CrO12P3TiZn (space group R3c)
functional: r²SCAN+U
number of 3d electrons per zinc atom in filled states: 10
VBM-referenced center of mass of the occupied Zn 3d partial DOS: -5.26 eV
number of 3d electrons per chromium atom in filled states: 4.0
VBM-referenced center of mass of the occupied Cr 3d partial DOS: -2.30 eV
number of 3d electrons per titanium atom in filled states: 1.9
VBM-referenced center of mass of the occupied Ti 3d partial DOS: -4.88 eV